MgGeN2 (R3m) by PET-OMat-S (machine-learned potential) -> volume of the conventional unit cell (hexagonal axes, 12 atoms) 147.9 Å³, volume per atom 12.33 Å³
wurtzite cadmium telluride by Stillinger-Weber (force field) -> volume of the conventional unit cell 137.7 Å³, number of formula units Z 2
Si$_{8}$C$_{2}$Sn$_{5}$Ge (I$\bar{4}$2m) by PET-MAD-S 1.6 (machine-learned potential) -> volume of the conventional unit cell 684.6 Å³, number of formula units Z 2
Sr$_{2}$CuGa$_{3}$Sn$_{4}$ (P$\bar{4}$m2) by DFT-r2SCAN -> volume of the conventional unit cell 252.3 Å³, number of atoms in the cell 10
Cs$_{2}$HfSe$_{2}$S (Cmcm) by DFT-r2SCAN -> volume of the conventional unit cell 880.3 Å³, number of atoms in the cell 24, volume per atom 36.68 Å³
Ti$_{3}$PtZn$_{2}$ (P4mm) by DFT-r2SCAN -> volume of the conventional unit cell (6 atoms) 93.36 Å³, volume per atom 15.56 Å³
Hf$_{2}$TeSe (Pc) by DFT-PBEsol -> volume of the conventional unit cell 167.2 Å³, number of formula units Z 2, volume per atom 20.90 Å³
HfNb$_{3}$N$_{4}$ (I4/mmm) by DFT-PBEsol -> volume of the conventional unit cell 171.7 Å³, number of atoms in the cell 16